Computed values

## La2PtCuGe2 (P-6m2)
LAK results
cell volume (Z = 1): 141.6 Å³

## HgCdTe2 (Cm)
r2SCAN+D3(BJ)+SOC results
unit cell volume: 552.6 Å³
number of formula units Z: 4

## Zn3SeTe2 (P3m1, #156)
PBE results
volume of the unit cell: 165.0 Å³
number of atoms in the cell: 6

## TaHfO3N (P2_1/c, #14)
r2SCAN results
unit-cell volume: 265.9 Å³
number of formula units Z: 4